Computed values

When Pb₂RbCsCl₆ [Pmn2₁] is calculated with PBEsol+D3, the electron effective mass is 0.81 electron masses.
When PdNiCs₄SbP₃ [Amm2] is calculated with DD-RSH-CAM with spin-orbit coupling, the calculated band gap is 1.41 eV.
We ran r2SCAN+rVV10 on Sn5GeTe7 [C2/m] and found that its calculated band gap with spin-orbit coupling is 0.00 eV.
We ran HISS+SOC on Ga₂Pd₃B [Pmm2] and found that its density of states within about 0.2 eV of the Fermi level is 0.253 states/eV per atom.
We ran r2SCAN with HSE06 band edges on the interface between crystalline Zr₃TiN₄ and amorphous HfO₂, interfacial oxygen 7 nm⁻² (remark: a learned potential made the glass; doubtful) and found that its hole barrier is 3.504 eV.
We ran GGA-PBEsol on SnSr₃Se₄ [Cmmm] and found that its long-wavelength refractive index (mean over directions) is 2.678.
When Ga₂Ca₂GeO₇ [P2₁] is calculated with r2SCAN meta-GGA, the switching barrier upper bound is 86.9 meV/atom, the polar well depth upper bound is 79.6 meV/atom, the ideal switching field upper bound is 510 MV/cm and the non-polar reference's energy above the crystal is 79.6 meV/atom.
We ran r2SCAN meta-GGA on Sr2Pd3Sn4 [Fmmm] and found that its volume is 24.1 Å³ per atom.
When F on S's site in La4Bi2S9 [Pnma] (site 4c at 0.5 0.25 0.61) is calculated with r2SCAN+rVV10 with HSE06 band edges, the zero phonon line (hole capture at charge -1) is 1.10 eV, the relaxation energy (hole capture at charge -1) is 0.51 eV, the mean phonon energy (hole capture at charge -1) is 21 meV, the lower bound on the Huang Rhys factor (hole capture at charge -1) is 24.6, the classical barrier to nonradiative capture (hole capture at charge -1) is 0.17 eV and the emission peak if radiative (hole capture at charge -1) is 0.59 eV.
We ran r2SCAN meta-GGA on AlZn₂AuBa [I4mm] and found that its field gradient Vzz (Ba) is 3.51 ×10²¹ V/m², its field gradient's asymmetry (Ba) is 0.00, its quadrupole coupling size (Ba) is 20.0 MHz, its highest NQR line (Ba) is 10.0 MHz, its field gradient Vzz (Zn) is -2.59 ×10²¹ V/m² and its field gradient's asymmetry (Zn) is 0.75.
We ran LDA (VWN) on 3R-MoSe₂ (-2% uniaxial deformation along [0001]) and found that its hole mass (harmonic mean over directions) is 0.940 m_e. Measurements on MoSe2 (phase not stated) find a hole mass of 0.75 m_e (monolayer, spin-resolved, heavier of two spin-split valence bands).
We ran HSE06+D3 on ErAgTe2 [P-421m] and found that its formation energy is -1.09 eV per atom.
When the V₈Ge₅C₄ (0001) surface [P6̄m2] is calculated with r2SCAN meta-GGA, the surface energy is 1.22 J/m².
When Ni₄Sc₃Ge₂Si₂ [Immm] is calculated with r2SCAN meta-GGA, the resistivity times mean free path along worst axis is 34.4 ×10⁻¹⁶ Ω m².
We ran r2SCAN+U on YCoO3 [Pnma] (at 300 K) and found that its lattice thermal conductivity within one 100 nm grain (a) is 6.7 W/(m K), its lattice thermal conductivity within one 100 nm grain (b) is 6.9 W/(m K) and its lattice thermal conductivity within one 100 nm grain (c) is 6.4 W/(m K).
We ran GGA-PBEsol on Ga₂InSb₂P [Cmc2₁] and found that its bulk modulus is 55 GPa.
We ran RPBE on rock-salt MnS and found that its formation energy is -0.58 eV per atom. In the lab, MnS (Fm-3m) shows a formation enthalpy of -51.2 kcal/mol (α, 298 K).
We ran r2SCAN+rVV10 shifted to the HSE06 gap on Al₄SrSe₇ [Pmn2₁] and found that its refractive index at long wavelengths is 2.32, its electronic permittivity is 5.36, its refractive index at 589 nm is 2.43, its birefringence at long wavelengths is 0.043, its birefringence at 589 nm is 0.050 and its Abbe number is 16.
We ran r2SCAN meta-GGA on a defect pair of a titanium vacancy defect and a substitutional fluorine impurity at the oxygen site in anatase TiO₂ and found that its metastable transition level above valence band (-1/-2) is 1.23 eV and its metastable transition level above valence band (-2/-3) is 0.28 eV.
We ran r2SCAN+U on K₂SrNiN₆O₁₂ [Fm3̄] and found that its rms displacement along one axis at 298 K (K) is 0.175 Å, its rms displacement along one axis at 298 K (Sr) is 0.097 Å, its rms displacement along one axis at 298 K (Ni) is 0.093 Å, its rms displacement along one axis at 298 K (N) is 0.112 Å and its rms displacement along one axis at 298 K (O) is 0.144 Å.
We ran r2SCAN+rVV10 on PtSnN₄H₁₂Cl₆ [Cmce] and found that its electron mass (along a) is 0.67 m_e, its electron mass (along c) is 0.80 m_e and its electron mass (along b) is 6.4 m_e.
When ordered Mg₀.₂₅Cd₀.₇₅Te [R3m] is calculated with r2SCAN meta-GGA, the lowest optical phonon at the zone centre (negative if imaginary) is 24.32 cm⁻¹, the mean electronic relative permittivity is 6.757 and the long-wavelength refractive index (mean over directions) is 2.599.
When Mn₂Si₂O₇ [Cmcm] is calculated with r2SCAN+U, the elastic constant (C11) is 294 GPa, the elastic constant (C12) is 83.2 GPa, the elastic constant (C13) is 65.7 GPa, the elastic constant (C22) is 115 GPa, the elastic constant (C23) is 31.4 GPa and the elastic constant (C33) is 200 GPa.
We ran r2SCAN+rVV10 on BiMg₂Cs₂Sb [P4mm] and found that its energy above hull is 1 meV/atom, its cohesive energy is 2.45 eV/atom, its density is 4.88 g/cm³ and its formation energy with spin-orbit coupling is -0.688 eV/atom.